Co$_{2}$VO$_{3}$(PO$_{4}$) (space group #8) by r2SCAN+U and HSE06 (remark: signs depend on the cell's orientation) -> piezoelectric stress coefficient (e31) -0.36 C/m², piezoelectric stress coefficient (e32) 0.18 C/m², piezoelectric stress coefficient (e33) 0.20 C/m², piezoelectric stress coefficient (e35) 0.26 C/m²
SrSi$_{7}$P$_{10}$ (space group #1) by r²SCAN (remark: signs depend on the cell's orientation) -> piezoelectric stress coefficient (e11) 0.16 C/m², piezoelectric stress coefficient (e12) 0.30 C/m², piezoelectric stress coefficient (e13) -0.18 C/m², piezoelectric stress coefficient (e14) -0.05 C/m², piezoelectric stress coefficient (e15) 0.28 C/m², piezoelectric stress coefficient (e16) -0.02 C/m²
Ti$_{2}$FePtSb$_{2}$ (space group #122) by r²SCAN (remark: signs depend on the cell's orientation) -> piezoelectric stress coefficient (e14) 1.36 C/m², piezoelectric stress coefficient (e36) 1.92 C/m²
MnV(P$_{2}$O$_{7}$)$_{2}$ (space group #1) by r2SCAN+U and HSE06 (remark: signs depend on the cell's orientation) -> piezoelectric stress coefficient (e21) -0.08 C/m², piezoelectric stress coefficient (e22) -0.14 C/m², piezoelectric stress coefficient (e23) 0.00 C/m², piezoelectric stress coefficient (e24) -0.22 C/m², piezoelectric stress coefficient (e25) 0.01 C/m², piezoelectric stress coefficient (e26) 0.06 C/m²
3R-MoSeS (space group #160) by r2SCAN+rVV10 and r2SCAN (remark: signs depend on the cell's orientation) -> piezoelectric stress coefficient (e15) -0.03 C/m², piezoelectric stress coefficient (e22) -0.53 C/m², piezoelectric stress coefficient (e31) -0.02 C/m², piezoelectric stress coefficient (e33) -0.19 C/m²
WO(PO4) (space group P212121) by r2SCAN+U and HSE06 (remark: signs depend on the cell's orientation) -> piezoelectric stress coefficient (e14) -0.12 C/m², piezoelectric stress coefficient (e25) -0.27 C/m², piezoelectric stress coefficient (e36) -0.23 C/m²
BaCoF$_{4}$ (space group #9) by PBEsol+U (remark: signs depend on the cell's orientation) -> piezoelectric stress coefficient (e11) -0.02 C/m², piezoelectric stress coefficient (e12) -0.06 C/m², piezoelectric stress coefficient (e13) 0.00 C/m², piezoelectric stress coefficient (e15) -0.03 C/m², piezoelectric stress coefficient (e24) -1.06 C/m², piezoelectric stress coefficient (e26) -0.02 C/m²
CdSiP$_{2}$ (space group #122) by r²SCAN (remark: signs depend on the cell's orientation) -> piezoelectric stress coefficient (e14) 0.19 C/m², piezoelectric stress coefficient (e36) -0.02 C/m²
ordered Mg$_{0.25}$Zn$_{0.75}$Te (space group #121) by r2SCAN+rVV10 and r2SCAN (remark: signs depend on the cell's orientation) -> piezoelectric stress coefficient (e14) -0.01 C/m², piezoelectric stress coefficient (e36) 0.00 C/m²
LaMo$_{3}$(BO$_{3}$)$_{4}$ (space group #155) by r2SCAN+U and HSE06 (remark: signs depend on the cell's orientation) -> piezoelectric stress coefficient (e11) 0.48 C/m², piezoelectric stress coefficient (e14) -0.39 C/m²
AsTeS$_{2}$ (space group #1) by r2SCAN+rVV10 and r2SCAN (remark: signs depend on the cell's orientation) -> piezoelectric stress coefficient (e31) 0.00 C/m², piezoelectric stress coefficient (e32) 0.07 C/m², piezoelectric stress coefficient (e33) 0.09 C/m², piezoelectric stress coefficient (e34) 0.00 C/m², piezoelectric stress coefficient (e35) -0.16 C/m², piezoelectric stress coefficient (e36) 0.00 C/m²
TaMnRuSn (space group #216) by r²SCAN (remark: signs depend on the cell's orientation) -> piezoelectric stress coefficient (e14) -0.50 C/m²
MnP$_{2}$S$_{6}$ (space group #5) by r2SCAN+rVV10 and HSE06 (remark: signs depend on the cell's orientation) -> piezoelectric stress coefficient (e14) -0.01 C/m², piezoelectric stress coefficient (e16) -0.13 C/m², piezoelectric stress coefficient (e21) -0.13 C/m², piezoelectric stress coefficient (e22) 0.14 C/m², piezoelectric stress coefficient (e23) -0.02 C/m², piezoelectric stress coefficient (e25) -0.02 C/m²
CaZnOS (space group #36) by r²SCAN (remark: signs depend on the cell's orientation) -> piezoelectric stress coefficient (e15) -0.24 C/m², piezoelectric stress coefficient (e24) -0.31 C/m², piezoelectric stress coefficient (e31) -0.17 C/m², piezoelectric stress coefficient (e32) -0.30 C/m², piezoelectric stress coefficient (e33) 0.31 C/m²